Simulation summary

## ZrTiV3Co (R3m)
PET-OMat-S (machine-learned potential) results
ΔEf: -0.14 eV/atom

## TaNb3Mo3Al (R3)
LDA results
remark: doubtful: it includes the strain energy of another functional's geometry
ΔEf: -0.11 eV/atom